First-principles data

When a 2D sheet of TaPtSe3Te in Cm, No. 8 (3 layers) is calculated with r²SCAN+D3(BJ), the cleavage energy is 0.44 J/m².
When CaMn4S8 in R-3m, No. 166 is calculated with r2SCAN, the states at the Fermi level per eV per atom of its element (Ca 3d) is 0.11, the states at the Fermi level per eV per atom of its element (Mn 3d) is 0.46 and the states at the Fermi level per eV per atom of its element (S 3p) is 0.30.
When F on the Se site (F_Se) in SiSe2 in I4/mcm, No. 140 is calculated with DD-RSH-CAM, the transition level above valence band (+1/0) is 1.06 eV, the transition level below conduction band (+1/0) is 2.22 eV, the transition level above valence band (0/-1) is 2.35 eV and the transition level below conduction band (0/-1) is 0.93 eV.
We ran r²SCAN+U+rVV10 and HSE06 on NiCo3O8 in R-3m, No. 166 and found that its electronic permittivity is 8.31, its ionic permittivity is 3.30, its refractive index is 2.88, its birefringence is 1.484, its reflectance below the gap is 0.235 and its electronic polarisability is 20.0 Å³ per formula unit.
Experiment gives Na2TeO4 (phase not stated) a formation enthalpy of -313 kcal/mol (298 K). We ran revTPSS on Na2TeO4 in Cmcm, No. 63 (remark: doubtful: it includes the strain energy of another functional's geometry) and found that its formation energy is -1.34 eV per atom.
When K2S2O5 in P21/m (-2.25% biaxial strain in the (001) plane, other dimensions held) is calculated with r2SCAN, the lowest optical phonon at the zone centre (negative if imaginary) is 58.20 cm⁻¹.
We ran r²SCAN+rVV10 on KAgZnTe2 in Pnma, No. 62 and found that its volume is 28.4 Å³ per atom.
We ran r2SCAN on Rb2Nb(IO3)6 in R-3, No. 148 and found that its site moments (Nb) is 0.41 μB.